* VRh intermetallic [Cmmm]: DFT (LDA) unit-cell volume (8 atoms) 103.5 Å³
* BaNd2CuO5 [P4/mbm]: DFT (r2SCAN) unit-cell volume (Z = 2) 263.2 Å³, volume per atom 14.62 Å³